Calculated properties

DFT (r2SCAN) gives crystalline ScTaN2 in contact with amorphous ZrO2 (remark: a learned potential made the glass; this method failed its lab check) an effective workfunction Φ_eff of 3.493 eV. DFT (r2SCAN) predicts that IrNi4Pt5 in P4/mmm, no. 123 has a lightness (L*) of 87, an a* coordinate in CIELAB color space of 0.00, a CIELAB yellow-blue coordinate b* of 3 and a C* value in CIELAB color space of 3. r2SCAN + SOC gives BaNa6O4 in P42/nmc, no. 137 a spin-splitting energy ΔE (VB) of 0.00 meV, a valence-band spin-splitting coefficient α of 0.00 eV Å, a SOC-induced conduction-band spin splitting of 0.00 meV and a spin-splitting strength α in the conduction band of 0.00 eV Å. r2SCAN with HSE06 band edges predicts that a C atom occupying a N lattice site in B2Ca3N4 in Pnnm, no. 58 (4g (0.08, 0.75, 0)) has an emission linewidth at 300 K for electron capture by the 0 charge state of 0.59 eV. r2SCAN+rVV10 predicts that Tl3PaPu2Te6 in C2/m has a magnetic moment of 0.00 μB per atom. DFT (r2SCAN) predicts that Co5RhTi6 in Immm, no. 71 has an elastic stiffness constant C11 of 284 GPa, an elastic stiffness constant C12 of 114 GPa, an elastic stiffness constant C13 of 109 GPa, an elastic stiffness constant C22 of 276 GPa, an elastic stiffness constant C23 of 113 GPa and an elastic stiffness constant C33 of 282 GPa. r2SCAN+rVV10 gives Br7Cd3Cs in C2/m, no. 12 an electron effective mass of 0.34 m_0. HSE06 + SOC gives holes in Ag2GeMgS4 in Pmn21, no. 31 a S (900 K, doping 1e+18 cm⁻³) of 725 μV/K, a S (900 K, doping 1e+19 cm⁻³) of 526 μV/K, a S (900 K, doping 1e+20 cm⁻³) of 331 μV/K and a S (900 K, doping 1e+21 cm⁻³) of 150 μV/K. r2SCAN+D4 gives BiSbTe3 in R3m, no. 160 a sliding energy barrier of 2.36 meV/Å² and a sliding energy barrier (higher value if there are two interlayer gaps) of 2.36 meV/Å². DFT (r2SCAN) predicts that AlGe2Ru3Sc3 in P-62m, no. 189 has a modulus of rigidity of 87.7 GPa, a tensile modulus of 221 GPa, a negative ratio of transverse to axial strain of 0.26, a mass per unit volume of 7.02 g cm⁻³, an incompressibility K of 155 GPa and an elastic anisotropy (universal index) of 0.14. DFT (r2SCAN) predicts that Ag2Cu2O3 in I41/amd has a one-dimensional r.m.s. amplitude of vibration of silver atoms at 0 K of 0.047 Å, a one-dimensional r.m.s. amplitude of vibration of copper atoms at 0 K of 0.042 Å and a one-dimensional r.m.s. amplitude of vibration of oxygen atoms at 0 K of 0.057 Å. r2SCAN+rVV10 predicts that Br5In2Tl3 in C2/m, no. 12 has a formation enthalpy of -0.82 eV/atom. DFT (r2SCAN) gives CoSe4V2 in C2/m, no. 12 a modulus of rigidity of 43.7 GPa, a tensile modulus of 109 GPa, a negative ratio of transverse to axial strain of 0.24, a mass per unit volume of 5.99 g cm⁻³, an incompressibility K of 70.2 GPa and an elastic anisotropy (universal index) of 0.41. r2SCAN+rVV10 predicts that CeS6Tl3Y2 in C2/m, no. 12 has an electron occupation of the 4d subshell per yttrium atom of 1.7, an electron occupation of the 3p subshell per sulfur atom of 4.7 and a centre of gravity of the occupied S 3p states with respect to the top of the valence band of -3.33 eV. DFT (r2SCAN) gives IrRh2RuSe8 in P2/m, no. 10 a Rh 4d partial density of states at the Fermi level per eV per Rh atom of 0.87, a Ru 4d partial density of states at the Fermi level per eV per Ru atom of 0.70, an Ir 5d partial density of states at the Fermi level per eV per Ir atom of 0.64 and a Se 4p partial density of states at the Fermi level per eV per Se atom of 0.52. DFT (r2SCAN) predicts that CrGaPt6 in P4/mmm, no. 123 has a volume-normalized absorption cross section of a small nanosphere in water (400–700 nm) of 11 μm²/μm³ and a volume-normalized absorption cross section of a small nanosphere in water (700–1350 nm) of 4.3 μm²/μm³. r2SCAN+rVV10 gives CaI6Pu2 in C2/m, no. 12 a magnetic moment of 0.00 μB per atom. DFT (r2SCAN) gives TiH in Fm-3m a cell volume per atom of 9.1 Å3/atom. hybrid DFT (HSE06) gives O3SrZr in R-3, no. 148 a formation enthalpy of -3.36 eV/atom. As measured, O3SrZr (Pnma) has a formation enthalpy of -1767.3 kJ/mol (298 K). DFT (r2SCAN) gives AuInPr in P-62m, no. 189 a modulus of rigidity of 31 GPa and a tensile modulus of 83 GPa. r2SCAN+rVV10 shifted to the HSE06 gap gives CaAg2SiTe4 in I-42m an index of refraction at 589 nm for light polarized perpendicular to the c-axis of 3.19 and a real part of the refractive index for E ∥ c at 589 nm of 3.24. DFT (r2SCAN) gives ordered Na2Cd0.5Zn0.5Si2O6 in C2, no. 5 an electron effective mass of 0.54 m_0. hybrid DFT (HSE06) gives CoUI6 in P-1 a computed energy band gap of 2.46 eV. r2SCAN+rVV10 and r2SCAN predicts that Ag6TaNbS8 in P-4m2 has a Fröhlich polaron coupling constant for holes of 0.265, a polaron binding energy Ep (holes) of 11 meV, a m_pol (holes) of 0.85 m_0 and an average longitudinal optical (LO) phonon energy of 40 meV.